Calculated properties

We ran DFT-LDA on lanthanum cadmium nickel oxide (La₄CdNiO₄) (Cmmm, orthorhombic) (remark: doubtful: the cell and its end members may not have kept one structure) and found that its energy of mixing from La2CdO2 and La2NiO2 in the I4/mmm structure is 26.73 meV/atom.